DFT results

r2SCAN+rVV10 run on Al₂SnTe (I-42d, #122) finished: B0 = 48 GPa
HSE06 run on GeMgN₂ (I-42d, #122), Hᵢ finished: transition level (1+/1-) above Ev = 3.19 eV, transition level (1+/1-) below Ec = 0.77 eV
r2SCAN run on As₃PPd₄Sr₂ (P-4m2, #115) finished: reflectance trough wavelength = 410 nm, reflectance at the local minimum of the reflection spectrum = 21 %
r2SCAN run on AgO₅PSn (C2/c, #15), calculated at 300 K finished: a-axis lattice thermal conductivity = 2.3 W/mK, lattice thermal conductivity along the b axis = 2.4 W/mK, c-axis phonon thermal conductivity kph = 2.3 W/mK